Simulation summary

GW (G0W0@PBEsol) run on CdGeRb2Te4 (I-42m) finished: computed smallest direct gap = 1.938 eV
r2SCAN run on AgFePd4 (Pmmm) finished: mean interband ε2 from 800 to 2500 nm = 40